silica (I4_1/amd, #141) by SevenNet-l3i5 (machine-learned potential) => unit cell volume 105.9 Å³, number of atoms in the cell 12, volume per atom 8.826 Å³
Sc4Ga3N7 (Cm, #8) by DFT (PBEsol) => unit cell volume (Z = 2) 295.1 Å³